| Compound | Space group | Theory | Remark | Surface HSE06 ionisation potential (IP) [eV] | Surface electron affinity χ calculated with HSE06 [eV] |
|---|---|---|---|---|---|
| O11Sb4Ta2(010) | #2 | HSE06, as a correction to r2SCAN | about 0.5 eV more on a face of like energy | 6.50 | 2.64 |